Calculated properties

orthorhombic O$_{6}$PbPdPt$_{2}$ [Cmmm] was studied in PBEsol+DMFT, where its largest lasting moment of a d shell in the paramagnet equals 0.093 μB, its largest instantaneous moment of a d shell equals 0.864 μB and its mass enhancement of the quasiparticles equals 1.045.